{"formula": "Zr4AlGa", "sg": "I422", "xc": "HSE06", "density of states within about 0.2 eV of the Fermi level [states/eV per atom]": 0.787}
{"formula": "hexagonal Ru3Ge", "sg": "P63/mmc", "xc": "MS-PBEl", "density of states within about 0.2 eV of the Fermi level [states/eV per atom]": 1.437}
{"formula": "rhombohedral HfInTe2", "sg": "R-3m", "xc": "SCAN", "density of states within about 0.2 eV of the Fermi level [states/eV per atom]": 0.517, "mean Fermi velocity [10⁵ m/s]": 5.674}
{"formula": "tetragonal FeCo8", "sg": "I4/mmm", "case": "ε_[110] = -1%, uniaxial", "xc": "HSE06", "density of states within about 0.2 eV of the Fermi level [states/eV per atom]": 0.272, "spin polarisation near the Fermi level [%]": -30.41, "largest spin moment on one atom [μB]": 3.261}
{"formula": "rhombohedral Zr2Ni3Sn2 (11-20)", "sg": "R3m", "case": "t_film = 8.7 Å", "xc": "PBEsol", "density of states within about 0.2 eV of the Fermi level [states/eV per atom]": 0.822}
{"formula": "tetragonal TiNb3C2N2 (100)", "sg": "I4/mmm", "case": "t_film = 6.6 Å", "xc": "HSE06", "density of states within about 0.2 eV of the Fermi level [states/eV per atom]": 0.293}
{"formula": "tetragonal WAl8", "sg": "I4/mmm", "case": "(001) plane strained biaxially by -1%", "xc": "MN12-L", "density of states within about 0.2 eV of the Fermi level [states/eV per atom]": 0.479}
{"formula": "rhombohedral Ag2Ni3In", "sg": "R-3m", "xc": "r2SCAN", "density of states within about 0.2 eV of the Fermi level [states/eV per atom]": 0.746, "Drude plasma energy (mean over directions) [eV]": 4.041, "Drude plasma energy (in the basal plane) [eV]": 4.161, "Drude plasma energy (along c) [eV]": 3.788, "resistivity times mean free path, ρλ (mean over directions) [10⁻¹⁶ Ω m²]": 11.05, "resistivity times mean free path, ρλ (in the basal plane) [10⁻¹⁶ Ω m²]": 10.30}